{"formula": "SnAu₂Tl₂S₄", "sg": "Ibam", "xc": "r²SCAN+rVV10", "conventional cell volume (36 atoms) [Å³]": 905.4}
{"formula": "Au₃YP", "sg": "P4mm", "xc": "r2SCAN", "conventional cell volume [Å³]": 97.80, "number of atoms in the cell": 5}
{"formula": "Sr₅BaTe₆", "sg": "C2/m", "xc": "r²SCAN+rVV10", "conventional cell volume (24 atoms) [Å³]": 913.4}
{"formula": "CuNi", "sg": "Pmma", "xc": "r2SCAN", "conventional cell volume (Z = 2) [Å³]": 43.70}
{"formula": "Pt₈Ti", "sg": "I4/mmm", "xc": "CHGNet 0.3.0 (machine-learned potential)", "conventional cell volume (18 atoms) [Å³]": 280.0}
{"formula": "In₆Ag₆La", "sg": "P4/nbm", "xc": "r2SCAN", "conventional cell volume (Z = 4) [Å³]": 1175}
{"formula": "La₂AsN", "sg": "P4/mmm", "xc": "r²SCAN+D3(BJ)", "conventional cell volume (Z = 1) [Å³]": 97.43, "volume per atom [Å³]": 24.36}
{"formula": "NiSi2", "sg": "Fm-3m", "xc": "MACE-MPA-0 (machine-learned potential)", "conventional cell volume [Å³]": 161.6, "number of atoms in the cell": 12}
{"formula": "Cd₂ZnMg₃O₆", "sg": "Pm", "xc": "r2SCAN", "conventional cell volume (Z = 1) [Å³]": 158.9}
{"formula": "YMnAl11", "sg": "C2/m", "xc": "r2SCAN", "conventional cell volume [Å³]": 432.6, "number of formula units Z": 2}
{"formula": "CoSrRbO₃", "sg": "Cmce", "xc": "PBE+U", "conventional cell volume [Å³]": 816.0, "number of atoms in the cell": 48, "volume per atom [Å³]": 17.00}
{"formula": "Hg₅Be₃S₆Se₂", "sg": "P3m1", "xc": "PET-OMat-S (machine-learned potential)", "conventional cell volume (16 atoms) [Å³]": 363.5}
{"formula": "AlIn₂P₃", "sg": "P3m1", "xc": "PET-OMat-S (machine-learned potential)", "conventional cell volume [Å³]": 146.7, "number of atoms in the cell": 6}
{"formula": "ordered NbAs₁.₅P₀.₅", "sg": "Cm", "xc": "r2SCAN", "conventional cell volume [Å³]": 212.9, "number of atoms in the cell": 12}
{"formula": "Hg₂Sc₃N₂", "sg": "R-3m", "xc": "r2SCAN", "conventional cell volume (hexagonal axes, Z = 3) [Å³]": 332.8}
{"formula": "ReMoS₃Te", "sg": "Pmn2₁", "xc": "rVV10", "conventional cell volume [Å³]": 242.1, "number of formula units Z": 2}
{"formula": "VK₃O₃S", "sg": "P2₁/m", "xc": "r²SCAN+rVV10", "conventional cell volume (16 atoms) [Å³]": 320.2, "volume per atom [Å³]": 20.01}
{"formula": "Ti2NbAl3", "sg": "P-3m1", "xc": "r2SCAN", "conventional cell volume (Z = 1) [Å³]": 97.92}
{"formula": "V₂CsBr₆", "sg": "P-31m", "xc": "r²SCAN+rVV10", "conventional cell volume [Å³]": 311.6, "number of formula units Z": 1, "volume per atom [Å³]": 34.62}
{"formula": "NaCs₂Cl₃", "sg": "Cmcm", "xc": "r²SCAN+rVV10", "conventional cell volume [Å³]": 806.6, "number of formula units Z": 4, "volume per atom [Å³]": 33.61}
{"formula": "B1 ZrN", "xc": "r2SCAN", "conventional cell volume (Z = 4) [Å³]": 96.48}
{"formula": "ZrYAs₂", "sg": "C2/m", "xc": "PBEsol", "conventional cell volume (8 atoms) [Å³]": 171.8}
{"formula": "Cs2Li3MgAs2", "sg": "P3m1", "xc": "r2SCAN", "conventional cell volume [Å³]": 252.6, "number of atoms in the cell": 8, "volume per atom [Å³]": 31.58}
{"formula": "ordered Mg₀.₅Zn₀.₅O", "sg": "P4/mmm", "xc": "AM05+U", "conventional cell volume (4 atoms) [Å³]": 37.00}